With r²SCAN+SOC, we obtain for AlCuPtPd (Fmmm) a cell volume (Z = 8) of 436.4 Å³.

With revPBE, we obtain for In2PAs (P3m1) a cell volume V (4 atoms) of 115.6 Å³ and a volume per atom of 28.91 Å³.

With EAM (force field), we obtain for AgCu2Al (P-6m2) a cell volume (Z = 1) of 58.52 Å³ and a volume per atom of 14.63 Å³.

With r2SCAN meta-GGA, we obtain for In6CuLa (P4/mmm) a cell volume of 201.0 Å³ and a number of atoms in the cell of 8.

With PET-MAD-S 1.6 (machine-learned potential), we obtain for NiRuGe4 (R-3m) a unit-cell volume (hexagonal axes) of 288.0 Å³ and a number of atoms in the cell of 18.

Calculations on TeSe3O (P1) with r²SCAN+D3(BJ)-ATM yield a unit cell volume (10 atoms) of 260.8 Å³ and a volume per atom of 26.08 Å³.

With SevenNet-0+D3(BJ) (machine-learned potential), we obtain for α-Cs3Sb2Cl9 (P321) a volume of the unit cell (14 atoms) of 466.7 Å³ and a volume per atom of 33.33 Å³.

With MACE-MPA-0 (machine-learned potential), we obtain for double perovskite MoCoBa2O6 a volume of the conventional unit cell (40 atoms) of 560.5 Å³ and a volume per atom of 14.01 Å³.

Calculations on HfBa2Se4 (I4/mmm) with mBEEF yield a cell volume of 438.2 Å³, a number of atoms in the cell of 14 and a volume per atom of 31.30 Å³.

With PET-MAD-S 1.6 (machine-learned potential), we obtain for Ag2TlRbTe2 (P-3m1) a unit cell volume (6 atoms) of 193.8 Å³.

With PET-OMAD-S (machine-learned potential), we obtain for GeC (germanium carbide) (P42/mnm) a cell volume (8 atoms) of 99.90 Å³.

With r²SCAN+D4, we obtain for SbCl3F2 (antimony trichloride difluoride) (I-4) a conventional cell volume of 1174 Å³ and a number of formula units Z of 8.

With r2SCAN meta-GGA, we obtain for Hf2NiN2 (P-3m1) a conventional cell volume of 70.85 Å³ and a number of atoms in the cell of 5.

Calculations on KRb3Pt2H4 (P-4m2) with AM05 yield a cell volume V of 264.8 Å³ and a number of formula units Z of 1.

With r2SCAN meta-GGA, we obtain for Al2InAs3 (I-4m2) a unit-cell volume (Z = 2) of 295.0 Å³ and a volume per atom of 24.59 Å³.

Calculations on TlAlAu2Ti2 (P-4m2) with MS1 yield a unit cell volume (Z = 1) of 118.7 Å³ and a volume per atom of 19.78 Å³.

Calculations on AgPdSrK (Amm2) with r2SCAN meta-GGA yield a unit-cell volume of 241.4 Å³ and a number of formula units Z of 2.

Calculations on SiGeN2O (P1) with r2SCAN meta-GGA yield a unit cell volume of 122.1 Å³ and a number of formula units Z of 2.

Calculations on silicon-III with WC yield a unit-cell volume (16 atoms) of 293.7 Å³.

With r²SCAN+U, we obtain for MnAcBaO4 (I4mm) a cell volume V (Z = 2) of 209.2 Å³ and a volume per atom of 14.94 Å³.

With r2SCAN meta-GGA, we obtain for BaGeAs (P-6m2) a volume of the unit cell (Z = 1) of 87.20 Å³.

With MACE-MPA-0 (machine-learned potential), we obtain for Al2In3P2As3 (R3m) a volume of the conventional unit cell (hexagonal axes) of 771.8 Å³ and a number of formula units Z of 3.

With HSE06 hybrid DFT, we obtain for InCu2BS4 (I-4) a cell volume (16 atoms) of 283.2 Å³.

With PET-OMAD-S (machine-learned potential), we obtain for SiSe2 (silicon diselenide) (C2) a cell volume V of 732.2 Å³ and a number of formula units Z of 8.

With mBEEF, we obtain for Pb2FeTaO6 (P4/mmm) (remark: not the ground state) a unit cell volume of 129.0 Å³, a number of atoms in the cell of 10 and a volume per atom of 12.90 Å³.

Calculations on AlB2-type terbium diboride with r2SCAN meta-GGA yield a unit-cell volume (3 atoms) of 36.87 Å³.

Calculations on Rb2Mg2Br3I3 (P-6m2) with BLYP+D3 yield a volume of the unit cell of 374.9 Å³, a number of atoms in the cell of 10 and a volume per atom of 37.49 Å³.

With r2SCAN meta-GGA, we obtain for RePbO4Cl (P3m1) a cell volume (7 atoms) of 125.9 Å³.

With r2SCAN meta-GGA, we obtain for CaCu2S2 (P42/m) a cell volume (10 atoms) of 196.7 Å³ and a volume per atom of 19.67 Å³.

Calculations on CuIrSrSi2 (I-4m2) with r2SCAN meta-GGA yield a cell volume of 176.4 Å³, a number of atoms in the cell of 10 and a volume per atom of 17.64 Å³.

Calculations on VTiO3 (R-3) with r2SCAN meta-GGA yield a unit cell volume (hexagonal axes, Z = 6) of 308.4 Å³ and a volume per atom of 10.28 Å³.

With PET-OMat-S (machine-learned potential), we obtain for SnGePb (Imm2) a unit cell volume of 413.5 Å³, a number of formula units Z of 4 and a volume per atom of 34.46 Å³.